DFT results

We ran DFT (r2SCAN) on As5 Co1 Ti10 (space group No. 97) and found that its states at the Fermi level is 0.67 per eV per atom.